PET-MAD-S 1.6 (machine-learned potential) run on PdGa3 [Cmcm] finished: unit cell volume = 263.2 Å³, number of formula units Z = 4
AM05 run on Ga4AlN5 [I-4m2] finished: unit cell volume = 223.4 Å³, number of formula units Z = 2